DFT results

Mo₃WS₈ (space group P-6m2, #187), mobile electrons by r²SCAN+SOC (remark: The undoped crystal's own electrons and holes change the coefficient by 10 μV/K or more up to 10¹⁸ per cm³ at 900 K, and the second set's often at heavier doping and lower temperature too. Those values hang on the gap, and on giving electrons and holes the same relaxation time. r2SCAN usually makes a gap too narrow) => S (900 K, doping 1e+18 cm⁻³) -567 uV/K, S (900 K, doping 1e+19 cm⁻³) -562 uV/K, S (900 K, doping 1e+20 cm⁻³) -367 uV/K, S (900 K, doping 1e+21 cm⁻³) -176 uV/K
Zn₃RhMg₂ (space group R-3m, #166) by r²SCAN => ε2^inter(0.5 eV) 42, ε2^inter(0.75 eV) 33, ε2^inter(1 eV) 31, ε2^inter(1.25 eV) 28, ε2^inter(1.5 eV) 23, ε2^inter(2 eV) 17
SmBi (space group Fm-3m), holes by HSE06 => max. power factor/τ (T = 300 K) 0.23 ×10¹⁰ W/(m K² s), max. power factor/τ (T = 600 K) 1.0 ×10¹⁰ W/(m K² s), max. power factor/τ (T = 900 K) 2.5 ×10¹⁰ W/(m K² s)
ZrRh3In2 (space group Cmmm) by r²SCAN => ε2^inter(3 eV) 16, ε2^inter(5 eV) 12
strontium nitride fluoride (Sr₂NF) (space group Fd-3m, #227), (2 1 0)-oriented surface, Sr-terminated, with Sr₂N₂F₂ beneath, from the bulk band edges by r²SCAN => surface electron affinity χ 0.68 eV
Sn₂Cu₆Ca (space group P4/mmm, #123) by r²SCAN => elastic shear modulus 31.9 GPa, Young modulus 85.1 GPa, Poisson's ratio ν 0.33, density 7.18 g/cm3, bulk modulus B 85.0 GPa, universal anisotropy factor AU 2.8
YSb/InAlAs₂(110) by r²SCAN with HSE06 band edges (remark: this method failed a lab check: a barrier's change between two contacts on one III–V crystal; this method failed a lab check: a barrier's change between two nitrides or other such compounds on Si or Ge) => ΦBn -0.04 eV, ΦBp 1.40 eV
TlLuTe2 (space group R-3m), Zr on Lu's site, in the growth that favours it most by r²SCAN+rVV10 with HSE06 band edges => formation energy (EF = Eg/2) 0.47 eV
Pd₂SrBa₂ (space group P4/mbm, #127) by r²SCAN => ratio of absorption cross-section to particle volume for a small sphere suspended in water at wavelengths of 400 to 700 nm 23 μm²/μm³, ratio of absorption cross-section to particle volume for a small sphere suspended in water at wavelengths of 700 to 1350 nm 7.2 μm²/μm³
chalcopyrite-type CuPN₂, Li interstitial by HSE06 => (+1/0) level relative to the valence band maximum 3.23 eV, (+1/0) level's depth below the conduction band minimum 0.05 eV
Al₃LaSrO₇ (space group Cmm2, #35) by r²SCAN (remark: signs depend on the cell's orientation) => purely electronic Pockels coefficient r51 -0.07 pm/V, purely electronic Pockels coefficient r23 0.06 pm/V, purely electronic Pockels coefficient r33 0.03 pm/V, purely electronic Pockels coefficient r42 0.06 pm/V, purely electronic Pockels coefficient r13 -0.07 pm/V
MnP₂S₆ (space group C2/c, #15) by r²SCAN => E_above_hull 63 meV/atom, E_coh 3.48 eV/atom, density 2.51 g/cm3
Ba7Ti2Nb4O21 (space group R-3m) by r²SCAN => average on-site force constant of Ba 114 N/m, average on-site force constant of Ti 368 N/m, average on-site force constant of Nb 512 N/m, average on-site force constant of O 181 N/m
YbRu2Si2 (space group I4/mmm), (100) surface, 8.3 Å film by BEEF-vdW (remark: doubtful: it includes the strain energy of another functional's geometry) => specific surface energy 2.01 J/m²
TiPd2 (space group I4/mmm), +2% uniaxial strain along [100] by EAM (force field) => frequency of the lowest Γ-point optical mode (negative values denote imaginary frequencies) 154.4 cm^-1
SnMg (space group R-3m, #166) by r²SCAN => N(EF) with SOC 0.26 per eV per atom